Calculated properties

| Crystal | Symmetry | System | Functional | Result |
|---|---|---|---|---|
| Ni2Al3 | I4/mmm | - | HSE03 | density of states within about 0.4 eV of the Fermi level 0.209 states/eV per atom |
| CaMgCu4O6 | Pmm2 | - | DFT (PBEsol) | density of states within about 0.4 eV of the Fermi level 0.329 states/eV per atom |
| Sc6SiGe2Se3 | No. 12 | - | SG4 | density of states within about 0.4 eV of the Fermi level 0.302 states/eV per atom; energy of mixing from Sc2GeSe and Sc2SiSe in the R-3m structure -0.036 meV/atom |
| delta′-Ti2N | No. 141 | Sr_{Ti}, 1 in 20 | hybrid DFT (HSE06) | density of states within about 0.4 eV of the Fermi level 0.346 states/eV per atom |